DFT results

Ba3SrSn2S8 (C2) / HSE06 / frequency of the highest optical mode at Γ in the computed cell: 361.4 cm^-1 / excess enthalpy over a mechanical mixture of Ama2 Sr2SnS4 and Ama2 Ba2SnS4: -1.517 meV atom⁻¹
CaZn2H3O3F3 (Cm, No. 8) / r2SCAN / frequency of the highest optical mode at Γ in the computed cell: 3553 cm^-1 / excess enthalpy over a mechanical mixture of R3m CaHOF and R3m ZnHOF: 4.611 meV atom⁻¹
In2AlN3 (Pm, No. 6) / HSE06 / frequency of the highest optical mode at Γ in the computed cell: 703.6 cm^-1
Cd2SnSiBi4 (I-4, No. 82) / MACE-MPA-0 (machine-learned potential) / frequency of the highest optical mode at Γ in the computed cell: 250.6 cm^-1
HfZrS6, 2D sheet / PBEsol / frequency of the highest optical mode at Γ in the computed cell: 511.0 cm^-1 / mixing energy relative to isostructural ZrS3 and HfS3 sheets: 0.297 meV atom⁻¹
Mo3WO12 (Cm, No. 8) / PBE0 / frequency of the highest optical mode at Γ in the computed cell: 1062 cm^-1
PtS2 (P63mc, No. 186) / r2SCAN+D3(BJ) / frequency of the highest optical mode at Γ in the computed cell: 348.5 cm^-1
Lu3ScS4F4 (I4mm, No. 107) / r2SCAN / frequency of the highest optical mode at Γ in the computed cell: 405.7 cm^-1 / excess enthalpy over a mechanical mixture of P4/nmm ScSF and P4/nmm LuSF: 8.576 meV atom⁻¹
Co4Sb3AsS4 (P1, No. 1) / HSE06 / frequency of the highest optical mode at Γ in the computed cell: 396.2 cm^-1 / excess enthalpy over a mechanical mixture of Pca21 CoAsS and Pca21 CoSbS: 18.21 meV atom⁻¹
Mo3Rh (Pm-3n) / PBEsol / frequency of the highest optical mode at Γ in the computed cell: 283.7 cm^-1 / Poisson's ratio from the Hill-averaged bulk and shear moduli: 0.333 / polycrystalline longitudinal sound velocity: 6.280 km s⁻¹ / aggregate shear-wave velocity V_S: 3.140 km s⁻¹ / elastic-constant Debye temperature T_D: 425.8 K
Mg2TeSe (P4/mmm) / r2SCAN / frequency of the highest optical mode at Γ in the computed cell: 241.1 cm^-1 / excess enthalpy over a mechanical mixture of Fm-3m MgSe and Fm-3m MgTe: 57.17 meV atom⁻¹
Hf2V (P4/nmm, No. 129) / PET-OMat-S (machine-learned potential) / frequency of the highest optical mode at Γ in the computed cell: 257.1 cm^-1
V2Co2SiGe (P-4m2) / PBEsol / frequency of the highest optical mode at Γ in the computed cell: 397.3 cm^-1 / excess enthalpy over a mechanical mixture of F-43m VCoSi and F-43m VCoGe: 0.567 meV atom⁻¹
SrO (P63/mmc) / r2SCAN / frequency of the highest optical mode at Γ in the computed cell: 479.8 cm^-1
Sn3Si2Ge (Cm, No. 8) / PBEsol (remark: doubtful: it relaxed to a cell whose proportions differ from the given one's by over 8%) / frequency of the highest optical mode at Γ in the computed cell: 378.3 cm^-1 / excess enthalpy over a mechanical mixture of Imm2 SnGe and Imm2 SnSi: 11.96 meV atom⁻¹
CsYIn2I6 (R3, No. 146) / r2SCAN / frequency of the highest optical mode at Γ in the computed cell: 150.9 cm^-1